We ran r²SCAN+rVV10 with HSE06 band edges on barium magnesium fluoride (010) (Cmc2₁) with an AlGaAs₂(100) (P4̄m2) [zincblende (110)] overlayer and found that its valence band step from BaMgF₄ to AlGaAs₂ is 6.46 eV and its conduction band step from BaMgF₄ to AlGaAs₂ is -1.25 eV. When YMg₄ (I4/m) is calculated with DFT-r2SCAN, the dip position in the reflection spectrum is 660 nm and the dip reflectance is 61 %. When Zr₈O₃N (C2/m) is calculated with DFT-r2SCAN, the formation energy is -1.78 eV per atom. We ran r²SCAN+rVV10 on CaAu₆Bi₂ (P3m1) and found that its bulk elastic modulus is 109 GPa.